DFT results

| Compound | Space group | System | Method | Result |
|---|---|---|---|---|
| Ag-Sn compound Ag5Sn | - | thin film exposing the (010) face, ≈9-Å-thick layer, film plane {110} in the underlying cubic frame | hybrid DFT (HSE06) | density of states within about 0.2 eV of the Fermi energy 0.195 states/eV per atom |
| trigonal Ta-Nb compound Ta4Nb5 | #164 | - | DFT-LDA | density of states within about 0.2 eV of the Fermi energy 1.391 states/eV per atom |
| orthorhombic Ti-Mo compound TiMo5 | #65 | at the lattice parameters of HfMo5 | DFT (r2SCAN) | density of states within about 0.2 eV of the Fermi energy 0.471 states/eV per atom; G_Hill 92.47 GPa; Young's modulus (Voigt–Reuss–Hill average) 240.3 GPa; Poisson's ratio (Hill) 0.299; polycrystalline longitudinal sound velocity 6.011 km/s; aggregate shear-wave velocity VS 3.216 km/s |
| MoP | Pnma | - | DFT (r2SCAN) | density of states within about 0.2 eV of the Fermi energy 0.472 states/eV per atom |